Computed values

Calculations on L10 PdPt with r2SCAN (remark: doubtful) yield an energy of mixing from Pd and Pt in the Fm-3m structure of -37.21 meV/atom.